DFT results

compound; symmetry; method; result
rock-salt LiCl; Fm-3m; PBE; "volume of the conventional unit cell 136.2 Å³; number of atoms in the cell 8"
In5GaAs3Bi3; No. 156; r2SCAN; "volume of the conventional unit cell 388.0 Å³; number of formula units Z 1"
Mg4MoZn5Sn6As16; No. 81; r2SCAN+rVV10; "volume of the conventional unit cell 816.0 Å³; number of atoms in the cell 32; volume per atom 25.50 Å³"
Ba2BeF6; No. 164; HSE06; volume of the conventional unit cell (9 atoms) 119.7 Å³
Ta2TiSiC4; No. 156; r2SCAN; "volume of the conventional unit cell 103.0 Å³; number of atoms in the cell 8"
YAlO3; R-3c; rMS-RPBEl; volume of the conventional unit cell (hexagonal axes, Z = 6) 311.0 Å³
NaLiBa2F6; No. 36; r2SCAN; volume of the conventional unit cell (40 atoms) 697.6 Å³
Sb4Se3S3; No. 160; HSE06+D3; volume of the conventional unit cell (hexagonal axes, 30 atoms) 726.0 Å³
Li2Sn3PbCl10; No. 1; PBEsol; "volume of the conventional unit cell 433.0 Å³; number of formula units Z 1"
CuInSSe; No. 25; r2SCAN; "volume of the conventional unit cell 91.34 Å³; number of formula units Z 1"
MgZn3O4; No. 38; WC; "volume of the conventional unit cell 197.6 Å³; number of formula units Z 2"
Ca2PdAu; No. 38; PBEsol; volume of the conventional unit cell (Z = 2) 188.6 Å³
PtPd3; No. 65; SCAN; volume of the conventional unit cell (8 atoms) 117.7 Å³
RhTi4Se8; No. 164; r2SCAN; "volume of the conventional unit cell (13 atoms) 267.2 Å³; volume per atom 20.55 Å³"
LiRhS2; P-3m1; r2SCAN; volume of the conventional unit cell (4 atoms) 63.00 Å³
ZnSiN2; No. 187; optB88-vdW; "volume of the conventional unit cell 49.83 Å³; number of atoms in the cell 4"
Cs2LiInCl6; No. 225; PBE; "volume of the conventional unit cell 1147 Å³; number of formula units Z 4"
BSe; No. 160; HSE06+D3; volume of the conventional unit cell (hexagonal axes, 12 atoms) 197.0 Å³
HfTaWB2; No. 127; r2SCAN; "volume of the conventional unit cell 254.0 Å³; number of formula units Z 4"
Ba7PbCu24O32; No. 69; r2SCAN+U; "volume of the conventional unit cell 3786 Å³; number of formula units Z 4"
2H-BaCoO3; -; PBEsol; volume of the conventional unit cell (Z = 2) 128.3 Å³
BiRuO3; No. 160; PET-OMat-S (machine-learned potential); "volume of the conventional unit cell (hexagonal axes) 201.3 Å³; number of atoms in the cell 15"
Ba2PbSnF8; P4mm; LDA; "volume of the conventional unit cell 193.6 Å³; number of atoms in the cell 12"
C4H6N6O3; No. 15; r2SCAN+D3(BJ); "volume of the conventional unit cell (Z = 4) 713.0 Å³; volume per atom 9.381 Å³"
Al2S3; No. 9; PBEsol; volume of the conventional unit cell (Z = 4) 424.8 Å³
La2RhCoZn2; No. 62; PBE; volume of the conventional unit cell (Z = 4) 485.5 Å³
Ag2MgCl2Br2; No. 65; SevenNet-0+D3(BJ) (machine-learned potential); "volume of the conventional unit cell (Z = 2) 343.3 Å³; volume per atom 24.52 Å³"
Ge3Si; No. 160; PBE; volume of the conventional unit cell (hexagonal axes, 12 atoms) 275.9 Å³
NbTaW; No. 74; MS0; "volume of the conventional unit cell 213.6 Å³; number of formula units Z 4"
Gd2Cu2As3O; P21/m; r2SCAN; "volume of the conventional unit cell (16 atoms) 285.8 Å³; volume per atom 17.86 Å³"
Ag2HfTe3; No. 12; r2SCAN+rVV10; volume of the conventional unit cell (24 atoms) 661.4 Å³
YPd2Sb; No. 194; MS0; "volume of the conventional unit cell 159.1 Å³; number of formula units Z 2; volume per atom 19.89 Å³"